{"compound": "MoN", "space_group": "#194", "system": "point defect Zr_Mo (site 1 of 2), 1 in 36", "method": "r2SCAN+SOC", "remark": "doubtful", "substitution energy [eV]": -2.37}
{"compound": "TaCoRhPd", "space_group": "#47", "method": "r2SCAN + SOC", "magnetocrystalline anisotropy energy per unit volume [MJ/m³]": 0.94, "E_MAE [meV per magnetic atom]": 0.33}
{"compound": "Al2NP", "space_group": "#25", "method": "HSE06", "remark": "doubtful: it includes the strain energy of another functional's geometry", "formation energy per atom [eV per atom]": -0.84}
{"compound": "Ta4Sn", "space_group": "#12", "method": "r2SCAN", "formation energy per atom [eV per atom]": 0.04}
{"compound": "film of Nb2GaC(0001) [P63/mmc] on HfO2(101) [P42/nmc]", "method": "r2SCAN+rVV10", "remark": "this method failed a lab check: work of separation", "ideal work of separation (W_sep) [J/m^2]": 2.16}
{"compound": "Mn2Te2Se", "space_group": "#166", "method": "r2SCAN+rVV10", "net spin moment [μ_B/atom]": 1.60}
{"compound": "CoPdCu6", "space_group": "#225", "method": "r2SCAN", "formation energy per atom [eV per atom]": 0.03}
{"compound": "Cu5In", "space_group": "#10", "method": "r2SCAN", "density of states N(E) averaged over approximately E_F ± 0.4 eV [states/eV per atom]": 0.308, "highest Γ-point phonon frequency of the simulation cell [cm-1]": 236.2}
{"compound": "CsRhTeO6", "space_group": "#149", "method": "r2SCAN shifted to the HSE06 gap", "long-wavelength index of refraction": 2.13, "high-frequency dielectric constant": 4.55, "RI at 589 nm": 2.09, "long-wavelength Δn": 0.269, "589 nm birefringence": 0.653, "direct absorption edge (α = 1 μm⁻¹) [eV]": 1.88}
{"compound": "KLiP2O6", "space_group": "#15", "method": "r2SCAN", "CBM effective mass [m₀]": 0.57}
{"compound": "γ-Li3VO4", "system": "at 600 K", "method": "r2SCAN", "median mean free path of heat-carrying phonons [nm]": 22, "median heat-carrier speed [km/s]": 3.4, "median heat-carrier lifetime [ps]": 5.4}
{"compound": "MgZn2S3", "space_group": "Imm2", "method": "r2SCAN", "maximum thickness-shear electromechanical coupling coefficient k² [%]": 1.6, "maximum e_31,f of a clamped film [C/m2]": 0.21, "highest piezoelectric harvester figure of merit [GPa]": 0.6}
{"compound": "SrAg5", "space_group": "#216", "method": "PET-OMat-S (machine-learned potential)", "lowest optical-branch frequency at the BZ center (negative for an imaginary mode) [cm-1]": 44.41}
{"compound": "Co2PdPt3", "space_group": "P4/mmm", "method": "r2SCAN", "spontaneous magnetization [T]": 0.79, "spin polarisation at the Fermi level [%]": -54}
{"compound": "AlGaN2(10-10) contacted by Au2Pb", "method": "r2SCAN", "γ_int [J/m^2]": 1.50}
{"compound": "Y2Co3Si", "space_group": "#166", "method": "r2SCAN", "Curie temp. [K]": 457, "mean-field estimate of the ordering temperature [K]": 598, "Θ_CW [K]": 598, "energy span of the magnon dispersion [meV]": 531}
{"compound": "MgTi2O4", "space_group": "#141", "system": "point defect Fe_Mg, 1 in 4", "method": "r2SCAN", "density of states N(E) averaged over approximately E_F ± 0.4 eV [states/eV per atom]": 0.474, "DOS spin polarization near E_F [%]": -4.00, "net spin magnetic moment per cell [μB]": 2.904, "largest atomic spin magnetic moment [μB]": 3.253}
{"compound": "C5H10F2N2", "space_group": "#15", "method": "r2SCAN+rVV10 shifted to the HSE06 gap", "refractive index at 589 nm for light polarized at 36° to a": 1.54, "index of refraction along b at a wavelength of 589 nm": 1.57, "index of refraction at 589 nm for light polarized 43° from the c-axis": 1.57}
{"compound": "La7In3N2", "space_group": "Cmmm", "method": "r2SCAN", "theoretical density [g/cc]": 6.74}
{"compound": "film of ZrW2(111) [Fd-3m] on Mg(0001) [P63/mmc]", "method": "r2SCAN+rVV10", "ideal work of separation (W_sep) [J/m^2]": 3.64, "shortest film–substrate distance [Å]": 2.92, "Φ(ZrW2) − Φ(Mg) [eV]": 1.13}
{"compound": "a-ZrO2 with a PtRu metal gate", "method": "r2SCAN", "remark": "a learned potential made the glass; this method failed a lab check: effective work function on HfO₂", "effective work function (EWF) [eV]": 4.76}
{"compound": "FeSn3", "space_group": "Cmce", "system": "119Sn Mössbauer spectrum", "method": "r2SCAN", "mean IS (vs. CaSnO3 or SnO2) [mm/s]": 2.25}
{"compound": "Ca6RhGa2", "space_group": "#189", "method": "r2SCAN", "shear modulus [GPa]": 18.2, "elastic modulus (E) [GPa]": 46.7, "ν": 0.28, "theoretical density [g/cc]": 3.17, "B [GPa]": 35.4, "elastic anisotropy index Aᵁ": 0.38}
{"compound": "1L MoSSe (Se side down) contacted by Bi(0001)", "method": "r2SCAN+rVV10", "ideal work of separation (unrelaxed) [J/m^2]": 0.281, "interface distance d [Å]": 3.42, "WF of the contact [eV]": 3.92, "vacuum level (VL) shift due to the added sheet [eV]": 0.790}
{"compound": "B6P5N", "space_group": "P-62m", "method": "r2SCAN", "CBM effective mass [m₀]": 0.21}
{"compound": "(11-1) NaSrCaGeN3 surface", "space_group": "#12", "method": "r2SCAN", "surface formation energy [J/m^2]": 0.85}
{"compound": "Mo2C", "space_group": "#164", "method": "r2SCAN", "average vibrational frequency of the molybdenum atoms [cm-1]": 196, "average vibrational frequency of the carbon atoms [cm-1]": 587}
{"compound": "NbPt4", "space_group": "I4/m", "method": "PBEsol", "density of states N(E) averaged over approximately E_F ± 0.4 eV [states/eV per atom]": 0.994, "highest Γ-point phonon frequency of the simulation cell [cm-1]": 203.6}
{"compound": "PbYbCuSe3", "space_group": "#62", "method": "r2SCAN", "DOS at E_F [per eV per atom]": 0.69}
{"compound": "ScTiFe2", "space_group": "P4/mmm", "method": "r2SCAN", "mean imaginary dielectric constant ε₂ due to interband transitions at wavelengths of 800 to 2500 nm": 23}
{"compound": "Ba3MgO4", "space_group": "#167", "method": "G0W0+BSE", "index of refraction n at a wavelength of 589 nm accounting for electron-hole attraction": 2.047}
{"compound": "Cd2SeTe(001) contacted by W", "method": "r2SCAN with HSE06 band edges", "remark": "this method failed a lab check: a barrier's change between two contacts on one III–V crystal; this method failed a lab check: a barrier's change between two nitrides or other such compounds on Si or Ge", "p-type barrier height [eV]": 0.762}